Simulation summary

formula; space group; functional; r2SCAN isobaric heat capacity at room temperature [J/(mol K)]; experiment
alpha-ditantalum carbide (Ta2C); -; r2SCAN, quasi-harmonic to first order, at constant pressure; 60.3; heat capacity = 60.95 J/(mol K) (298.15 K)
orthorhombic tungsten aluminium boride (WAlB); Cmcm, no. 63; r2SCAN, quasi-harmonic to first order, at constant pressure, with the electrons' part, if any; 58.8; -
cubic perovskite potassium trifluoromagnesate (KMgF3); -; r2SCAN, quasi-harmonic to first order, at constant pressure, with the electrons' part, if any; 110.0; -
cubic ytterbium(II) telluride (YbTe); Fm-3m, no. 225; r2SCAN+rVV10, quasi-harmonic to first order, at constant pressure, with the electrons' part, if any; 50.8; -
monoclinic samarium orthoniobate (SmNbO4); P2_1/c, no. 14; r2SCAN, quasi-harmonic to first order, at constant pressure, with the electrons' part, if any; 117.6; -
tetragonal Ni4PrSn2; I4/mcm, no. 140; r2SCAN, quasi-harmonic to first order, at constant pressure, with the electrons' part, if any; 173.6; -
tetragonal KNaTe; P4/nmm, no. 129; r2SCAN+rVV10, quasi-harmonic to first order, at constant pressure, with the electrons' part, if any; 75.6; -
zincblende beryllium monosulfide (BeS); -; r2SCAN, quasi-harmonic to first order, at constant pressure, with the electrons' part, if any; 36.6; heat capacity = 34 J/(mol K) (298 K)
triclinic Na2O5PbSr2; P-1, no. 2; r2SCAN, quasi-harmonic to first order, at constant pressure, with the electrons' part, if any; 221; -
antifluorite dicalcium silicide (Ca2Si); -; r2SCAN, quasi-harmonic to first order, at constant pressure; 71.4; -
TbRhBi; P63mc; r2SCAN, quasi-harmonic to first order, at constant pressure, with the electrons' part, if any; 76.5; -
Nd3Gd(BO3)4; P1; r2SCAN, quasi-harmonic to first order, at constant pressure, with the electrons' part, if any; 332; -